Be1 Cu2 S4 Si1 (I-42m, #121), antisite beryllium on the silicon sublattice, in the growth regime where the defect forms most readily | r2SCAN with HSE06 band edges | energy of formation for net charge -2 with the electron chemical potential at the VBM: 3.31 eV
Cd1 Cu2 Ge1 Se2 Te2 (Fmm2, #42), nitrogen atom occupying a tellurium lattice site, in the growth regime where the defect forms most readily | r2SCAN+rVV10 with HSE06 band edges | energy of formation for net charge 0 with the electron chemical potential at the VBM: 2.82 eV | energy of formation for net charge -1 with the electron chemical potential at the VBM: 2.85 eV
Ca2(Se2O5)(SeO3) (P-1), interstitial O, in the growth that favours it most | r2SCAN with HSE06 band edges (remark: further charges may be stable) | energy of formation for net charge +2 with the electron chemical potential at the VBM: 1.22 eV | energy of formation for net charge 0 with the electron chemical potential at the VBM: 1.12 eV | energy of formation for net charge -1 with the electron chemical potential at the VBM: 3.77 eV | energy of formation for net charge -2 with the electron chemical potential at the VBM: 6.53 eV
Ag1 Hf1 K1 Se1 Te2 (P21/m, #11), potassium-site vacancy, in the growth regime where the defect forms most readily | r2SCAN+rVV10 with HSE06 band edges | energy of formation for net charge 0 with the electron chemical potential at the VBM: 0.26 eV | energy of formation for net charge -1 with the electron chemical potential at the VBM: 0.29 eV
Br11 Cs1 Nb4 (Pmma, #51), bromine-site vacancy, Wyckoff position 2f (0.25, 0.5, 0.58), growth conditions most favorable for the defect | r2SCAN+rVV10 with HSE06 band edges (remark: further charges may be stable) | energy of formation for net charge +1 with the electron chemical potential at the VBM: 1.08 eV
zircon-type ZrSiO4, oxygen self-interstitial, in the growth regime where the defect forms most readily | r2SCAN with HSE06 band edges (remark: further charges may be stable) | energy of formation for net charge +2 with the electron chemical potential at the VBM: 2.48 eV | energy of formation for net charge +1 with the electron chemical potential at the VBM: 2.71 eV | energy of formation for net charge 0 with the electron chemical potential at the VBM: 3.68 eV | energy of formation for net charge -1 with the electron chemical potential at the VBM: 6.77 eV | energy of formation for net charge -2 with the electron chemical potential at the VBM: 9.84 eV
Ca3Ti2O7 (Cmc21), interstitial O, in the growth that favours it most | r2SCAN with HSE06 band edges | energy of formation for net charge +2 with the electron chemical potential at the VBM: 0.14 eV | energy of formation for net charge +1 with the electron chemical potential at the VBM: 0.77 eV | energy of formation for net charge 0 with the electron chemical potential at the VBM: 1.73 eV | energy of formation for net charge -1 with the electron chemical potential at the VBM: 4.66 eV | energy of formation for net charge -2 with the electron chemical potential at the VBM: 7.10 eV
Ag1 Al1 Se1 Te1 (I212121, #24), fluorine atom occupying a selenium lattice site, in the growth regime where the defect forms most readily | r2SCAN+rVV10 with HSE06 band edges | energy of formation for net charge +1 with the electron chemical potential at the VBM: 0.77 eV | energy of formation for net charge 0 with the electron chemical potential at the VBM: 2.51 eV | energy of formation for net charge -1 with the electron chemical potential at the VBM: 3.37 eV
In1 S3 Sc1 (Cmc21, #36), sulfur-site vacancy, at (0, 0.27, 0.27) on Wyckoff site 4a, growth optimized to form this defect | r2SCAN+rVV10 with HSE06 band edges (remark: further charges may be stable) | energy of formation for net charge +2 with the electron chemical potential at the VBM: -0.59 eV | energy of formation for net charge +1 with the electron chemical potential at the VBM: 1.13 eV | energy of formation for net charge 0 with the electron chemical potential at the VBM: 1.98 eV
Ga2 O9 Y4 (P21/c, #14), gallium-site vacancy, 4e site at (0.09, 0.67, 0.39), most favorable growth conditions for the defect | r2SCAN with HSE06 band edges (remark: further charges may be stable) | energy of formation for net charge -3 with the electron chemical potential at the VBM: 11.02 eV
Be2 Mg1 Te3 (Cc, #9), beryllium self-interstitial, in the growth regime where the defect forms most readily | r2SCAN+rVV10 with HSE06 band edges (remark: further charges may be stable) | energy of formation for net charge +1 with the electron chemical potential at the VBM: 2.03 eV | energy of formation for net charge 0 with the electron chemical potential at the VBM: 3.73 eV | energy of formation for net charge -1 with the electron chemical potential at the VBM: 6.13 eV | energy of formation for net charge -2 with the electron chemical potential at the VBM: 8.08 eV
Ge1 Si7 (P-43m, #215), silicon-site vacancy, 3c site (0, 0.5, 0.5), most favorable growth conditions for this defect | r2SCAN with HSE06 band edges (remark: further charges may be stable) | energy of formation for net charge +2 with the electron chemical potential at the VBM: 4.35 eV | energy of formation for net charge +1 with the electron chemical potential at the VBM: 4.13 eV | energy of formation for net charge 0 with the electron chemical potential at the VBM: 4.07 eV | energy of formation for net charge -2 with the electron chemical potential at the VBM: 6.02 eV
Al1 P1 Se1 Zn1 (R3m, #160), antisite selenium on the phosphorus sublattice, in the growth regime where the defect forms most readily | r2SCAN with HSE06 band edges | energy of formation for net charge +1 with the electron chemical potential at the VBM: -1.34 eV | energy of formation for net charge 0 with the electron chemical potential at the VBM: 1.51 eV | energy of formation for net charge -1 with the electron chemical potential at the VBM: 4.40 eV
HP-clinoenstatite magnesium metasilicate, aluminum atom occupying a magnesium lattice site, 4e site at (0, 0.1, 0.25), most favorable growth conditions for the defect | r2SCAN with HSE06 band edges | energy of formation for net charge +1 with the electron chemical potential at the VBM: -3.65 eV
Ba2 O6 Pt1 Zr1 (Fm-3m, #225), barium-site vacancy, in the growth regime where the defect forms most readily | r2SCAN with HSE06 band edges (remark: further charges may be stable) | energy of formation for net charge -1 with the electron chemical potential at the VBM: 4.09 eV | energy of formation for net charge -2 with the electron chemical potential at the VBM: 4.58 eV
BaTi4O9 (barium tetratitanate) (Pmmn, #59), oxygen self-interstitial, in the growth regime where the defect forms most readily | r2SCAN with HSE06 band edges (remark: further charges may be stable) | energy of formation for net charge 0 with the electron chemical potential at the VBM: 1.79 eV | energy of formation for net charge -1 with the electron chemical potential at the VBM: 4.29 eV | energy of formation for net charge -2 with the electron chemical potential at the VBM: 6.38 eV
Lu6 O12 W1 (R-3, #148), oxygen-site vacancy, 18f position, fractional coordinates 0.03, 0.22, 0.4, synthesis conditions most favouring the defect | r2SCAN with HSE06 band edges (remark: further charges may be stable) | energy of formation for net charge +2 with the electron chemical potential at the VBM: -4.29 eV | energy of formation for net charge +1 with the electron chemical potential at the VBM: -1.06 eV
rock-salt lanthanum phosphide, silicon atom occupying a phosphorus lattice site, in the growth regime where the defect forms most readily | r2SCAN+rVV10 with HSE06 band edges | energy of formation for net charge +3 with the electron chemical potential at the VBM: 2.03 eV | energy of formation for net charge +2 with the electron chemical potential at the VBM: 2.03 eV | energy of formation for net charge 0 with the electron chemical potential at the VBM: 1.06 eV | energy of formation for net charge -1 with the electron chemical potential at the VBM: 1.34 eV
B4C (boron carbide) (Cm, #8), aluminum atom occupying a carbon lattice site, at (0.82, 0, 0.7) on Wyckoff site 2a, growth optimized to form this defect | r2SCAN with HSE06 band edges | energy of formation for net charge +1 with the electron chemical potential at the VBM: 0.43 eV | energy of formation for net charge 0 with the electron chemical potential at the VBM: 2.59 eV
CoPSe (cobalt phosphoselenide) (Pbca, #61), chlorine atom occupying a selenium lattice site, in the growth regime where the defect forms most readily | r2SCAN with HSE06 band edges (remark: further charges may be stable) | energy of formation for net charge +1 with the electron chemical potential at the VBM: 0.64 eV | energy of formation for net charge 0 with the electron chemical potential at the VBM: 2.07 eV
Cu1 N2 P1 (I-42d, #122), magnesium atom occupying a copper lattice site, in equilibrium with the competing phases the host would decompose into | r2SCAN with HSE06 band edges | energy of formation for net charge +1 with the electron chemical potential at the VBM: 0.81 eV | energy of formation for net charge 0 with the electron chemical potential at the VBM: 4.04 eV
Ca5 Ge3 O11 (P-1, #2), hydrogen interstitial, in the growth regime where the defect forms most readily | r2SCAN with HSE06 band edges | energy of formation for net charge +1 with the electron chemical potential at the VBM: -2.15 eV | energy of formation for net charge -1 with the electron chemical potential at the VBM: 5.00 eV
stibnite antimony sulfide, nitrogen atom occupying a sulfur lattice site, 4c site (0.38, 0.25, 0.56), most favorable growth conditions for this defect | r2SCAN+rVV10 with HSE06 band edges | energy of formation for net charge +3 with the electron chemical potential at the VBM: 1.42 eV | energy of formation for net charge +2 with the electron chemical potential at the VBM: 1.79 eV | energy of formation for net charge -1 with the electron chemical potential at the VBM: 3.22 eV
GeSiS3 (P21/c), Al on Si's site, in the growth that favours it most | r2SCAN+rVV10 with HSE06 band edges (remark: further charges may be stable) | energy of formation for net charge 0 with the electron chemical potential at the VBM: 0.87 eV | energy of formation for net charge -1 with the electron chemical potential at the VBM: 1.51 eV
Sn3GeO8 (Immm), Cl on O's site, site 4h at 0 0.2 0.5, in the growth that favours it most | r2SCAN with HSE06 band edges (remark: further charges may be stable) | energy of formation for net charge 0 with the electron chemical potential at the VBM: 2.63 eV
dehydroxylated pyrophyllite (Al2Si4O11), phosphorus atom occupying a silicon lattice site, 2i, frac. coords. 0.23 0.51 0.7, growth conditions minimizing the defect's E_form | r2SCAN+rVV10 with HSE06 band edges | energy of formation for net charge +1 with the electron chemical potential at the VBM: -1.76 eV | energy of formation for net charge 0 with the electron chemical potential at the VBM: 3.00 eV | energy of formation for net charge -1 with the electron chemical potential at the VBM: 7.24 eV
Al3 O8 Pb2 Sm1 (Pn-3m, #224), terbium atom occupying a samarium lattice site, in the growth regime where the defect forms most readily | r2SCAN with HSE06 band edges (remark: further charges may be stable; The perfect crystal gains by a distortion that a defect or a carrier set off in another calculation, so it is probably unstable at 0 K, and these numbers are for the undistorted form) | energy of formation for net charge 0 with the electron chemical potential at the VBM: 0.18 eV
Al1 Cu1 S4 Zn2 (I-42m, #121), nickel atom occupying a zinc lattice site, in the growth regime where the defect forms most readily | r2SCAN with HSE06 band edges | energy of formation for net charge +2 with the electron chemical potential at the VBM: 0.33 eV | energy of formation for net charge +1 with the electron chemical potential at the VBM: -0.24 eV | energy of formation for net charge 0 with the electron chemical potential at the VBM: 0.28 eV | energy of formation for net charge -1 with the electron chemical potential at the VBM: 2.20 eV | energy of formation for net charge -2 with the electron chemical potential at the VBM: 5.53 eV
S4 Sn1 Sr2 (Ama2, #40), antisite sulfur on the tin sublattice, in the growth regime where the defect forms most readily | r2SCAN+rVV10 with HSE06 band edges (remark: further charges may be stable) | energy of formation for net charge +2 with the electron chemical potential at the VBM: -0.01 eV | energy of formation for net charge +1 with the electron chemical potential at the VBM: 1.17 eV | energy of formation for net charge 0 with the electron chemical potential at the VBM: 2.34 eV | energy of formation for net charge -1 with the electron chemical potential at the VBM: 4.49 eV | energy of formation for net charge -2 with the electron chemical potential at the VBM: 6.60 eV
NiAs-type barium monoxide (P63/mmc, #194), oxygen self-interstitial, in the growth regime where the defect forms most readily | r2SCAN with HSE06 band edges | energy of formation for net charge +2 with the electron chemical potential at the VBM: 1.89 eV | energy of formation for net charge +1 with the electron chemical potential at the VBM: 1.45 eV | energy of formation for net charge 0 with the electron chemical potential at the VBM: 1.31 eV | energy of formation for net charge -1 with the electron chemical potential at the VBM: 3.74 eV | energy of formation for net charge -2 with the electron chemical potential at the VBM: 5.33 eV
SrGa2Si2O8 (C2/c), La on Sr's site, in the growth that favours it most | r2SCAN with HSE06 band edges | energy of formation for net charge +1 with the electron chemical potential at the VBM: -3.38 eV | energy of formation for net charge -1 with the electron chemical potential at the VBM: 6.18 eV
Al1 In1 Sb2 (I-42d, #122), carbon atom occupying an antimony lattice site, in the growth regime where the defect forms most readily | r2SCAN+rVV10 with HSE06 band edges | energy of formation for net charge 0 with the electron chemical potential at the VBM: 2.77 eV | energy of formation for net charge -1 with the electron chemical potential at the VBM: 2.79 eV